{"formula": "Na4KH5", "sg": "R-3m", "xc": "r2SCAN+SOC", "volume of the conventional unit cell (hexagonal axes) [Å³]": 460.1, "number of atoms in the cell": 30}